Simulation summary

Compound, Symmetry, Functional, Remark, Result
double perovskite Ba₂LuRuO₆, -, MACE-MPA-0 (machine-learned potential), not the ground state, unit cell volume 582.1 Å³; number of formula units Z 4; volume per atom 14.55 Å³
Ni₆BSi₂, #189, DFT-PBEsol, -, unit cell volume 89.60 Å³; number of atoms in the cell 9; volume per atom 9.955 Å³
Sr₉LaNi₅O₂₀, #44, DFT-r2SCAN, -, volume of the unit cell (70 atoms) 889.0 Å³
K2PdICl4, P21/c, HSEsol, -, volume of the unit cell 946.6 Å³; number of formula units Z 4
CsCdGaCl₆, #149, DFT-PBEsol, -, conventional cell volume 281.7 Å³; number of formula units Z 1; volume per atom 31.30 Å³
SrMn2As2, P-3m1, BEEF-vdW, -, volume of the conventional unit cell 117.4 Å³; number of atoms in the cell 5
Sr₃Os₂Tc₂O₁₂, #155, DFT-r2SCAN, -, unit-cell volume (hexagonal axes) 713.6 Å³; number of formula units Z 3
B20 nickel monosilicide, #198, DFT-PBEsol, -, volume of the conventional unit cell (8 atoms) 89.26 Å³